DFT results

We ran PBEsol+SOC on In3 Sb1 Te2 in Immm, #71 and found that its superconducting gap is 0.033 meV, its London penetration depth is 40 nm, its coherence length is 5100 nm, its Sommerfeld coefficient with phonon enhancement is 5.9 mJ/(K² mol of formula units), its states of both spins at Fermi level is 0.30 per eV per atom and its plasma energy is 5.9 eV.
We ran r2SCAN+SOC on Nb5 Zn1 in P$\bar{6}$2m, #189 and found that its volume is 17.8 Å³/atom.
When Ba1 F10 Zr2 in C2/c, #15 is calculated with r2SCAN meta-GGA, the electronic permittivity is 2.32, the ionic permittivity is 5.73, the refractive index is 1.52, the birefringence is 0.011, the reflectance below the gap is 0.043 and the electronic polarisability is 14.6 Å³ per formula unit.
We ran r2SCAN meta-GGA on Ba2 Lu1 O6 W1 in P4/mmm, #123 (+2% uniaxial deformation along [100], cell otherwise fixed) and found that its theoretical band gap is 0.00 eV.